Calculated properties

Q: What does DFT-r2SCAN give for ordered Hf0.5Zr0.5N (space group P63/mmc)?
A: The formation energy per atom is -1.91 eV per atom.

Q: What does r2SCAN+rVV10 give for Ca2SiI6 (space group R-3)?
A: The formation energy per atom is -1.24 eV per atom.

Q: What does r2SCAN+rVV10 give for Y2Te2Se (space group R-3m)?
A: The formation energy per atom is -1.75 eV per atom.

Task: estimate the DFT-r2SCAN result for Mg2CdF6 (space group P-31m).
Answer: formation energy per atom -3.36 eV per atom

Q: What does DFT-r2SCAN give for orthorhombic Cu3Ge?
A: The formation energy per atom is 0.01 eV per atom.

Q: What does DFT-r2SCAN give for Ba4Ca2Bi3 (space group I4/mmm)?
A: The formation energy per atom is -1.02 eV per atom.

Q: What does RPBE give for SnZnS2 (space group P-4m2)?
A: The formation energy per atom is -0.39 eV per atom.

Task: estimate the DFT-r2SCAN result for ordered Ga0.5Al0.5Te (space group Pmn21).
Answer: formation energy per atom -0.36 eV per atom

Task: estimate the PET-OMAD-S (machine-learned potential) result for IrCuAl (space group F-43m).
Answer: formation energy per atom 0.03 eV per atom

Q: What does DFT-PBE give for ZnScF5 (space group I41md)?
A: The formation energy per atom is -3.19 eV per atom.

Q: What does PET-OMat-S (machine-learned potential) give for ZrTaN2 (space group P-6m2)?
A: The formation energy per atom is -1.45 eV per atom.

Task: estimate the DFT-PBE result for CsMn2P2 (space group I4/mmm) (remark: doubtful: it includes the strain energy of another functional's geometry).
Answer: formation energy per atom -0.48 eV per atom

Task: estimate the PET-OMAD-S (machine-learned potential) result for Ga3P2As (space group Imm2).
Answer: formation energy per atom -0.37 eV per atom

Task: estimate the DFT-r2SCAN result for Zn4P2Se (space group P42/nmc).
Answer: formation energy per atom -0.42 eV per atom

Q: What does DFT-HSE06 give for KTaB2O6 (space group Pmn21)?
A: The formation energy per atom is -2.67 eV per atom.

Q: What does r2SCAN+rVV10 give for CaBe2P2 (space group P-3m1)?
A: The formation energy per atom is -0.87 eV per atom.